DFT (PBEsol) gives RbAs [Cmcm] (remark: doubtful: the k-mesh, or the interpolation on it, may be too coarse) a Fermi-surface average of v_F of 4.822 10⁵ m/s.

MS2 gives NiAs-type scandium monotelluride (+0.75% shear strain between [1-100] and [11-20]) (remark: doubtful) a Fermi-surface average of v_F of 3.123 10⁵ m/s.

WC predicts that Ba2SrMg [P4/mmm] (on the lattice of Ba2SrZn) (remark: doubtful) has a Fermi-surface average of v_F of 2.307 10⁵ m/s.

DFT (PBEsol) predicts that GaCuNi₂ [P4/mmm] (remark: doubtful) has a Fermi-surface average of v_F of 3.810 10⁵ m/s.